First-principles data

When chalcopyrite silver aluminum ditelluride is calculated with HSE06+D3, the total magnetic moment per formula unit is 0.00 μB.
We ran PBEsol on Ba2LaRuO6 (space group R-3) (remark: other calculations of this phase find no net moment) and found that its total magnetic moment per formula unit is 3.0 μB.
We ran r²SCAN on scheelite-type BaMoO4 (space group I41/a) and found that its total magnetic moment per formula unit is 0.00 μB.
When Ni$_3$Pt$_2$In$_2$Ga$_8$ (space group R-3m) is calculated with r²SCAN, the total magnetic moment per formula unit is 0.00 μB.
We ran WC on KErS$_2$ (space group R-3m) (remark: not the ground state) and found that its total magnetic moment per formula unit is 3.00 μB.
When CuScS$_2$ (space group P3m1) is calculated with r²SCAN, the total magnetic moment per formula unit is 0.00 μB.
When KSbS$_2$ (space group C2/c) is calculated with r²SCAN+rVV10, the total magnetic moment per formula unit is 0.00 μB.
We ran r²SCAN on VGe (space group P2$_1$3) and found that its total magnetic moment per formula unit is 0.00 μB.
We ran r²SCAN+rVV10 on RbZr$_4$Cl$_5$ (space group P2/c) and found that its total magnetic moment per formula unit is 0.00 μB.
We ran r²SCAN on MgTl$_3$ (space group Pm-3m) and found that its total magnetic moment per formula unit is 0.00 μB.
We ran r²SCAN+rVV10 on CeRu2Si2 (space group I4/mmm) and found that its total magnetic moment per formula unit is 0.96 μB.
When TiO(NO3)2 (space group Fdd2) is calculated with HSE06, the total magnetic moment per formula unit is 0.00 μB.
We ran r²SCAN+rVV10 on LaBi$_5$Sb$_2$S$_{12}$ (space group P2$_1$/m) and found that its total magnetic moment per formula unit is 0.00 μB.
We ran r²SCAN+rVV10 on Sn$_5$S$_2$Br$_6$ (space group C2/m) and found that its total magnetic moment per formula unit is 0.00 μB.
When CoZr$_3$Se$_6$ (space group R-3) is calculated with r²SCAN, the total magnetic moment per formula unit is 0.00 μB.
We ran HSEsol on CrCu$_8$ (space group I4/mmm) (remark: another spin order may be lower) and found that its total magnetic moment per formula unit is 4.45 μB.